{"formula": "C₁₄H₁₈Cl₃NO₂S", "sg": "P2₁, no. 4", "xc": "r2SCAN+rVV10", "hull distance [meV/atom]": 235, "crystal binding energy relative to isolated atoms [eV atom⁻¹]": 4.48, "volumetric mass density [g cm⁻³]": 1.51}
{"formula": "CaBePH", "sg": "P3m1", "xc": "r²SCAN", "hull distance [meV/atom]": 0.0, "crystal binding energy relative to isolated atoms [eV atom⁻¹]": 3.79, "volumetric mass density [g cm⁻³]": 2.48}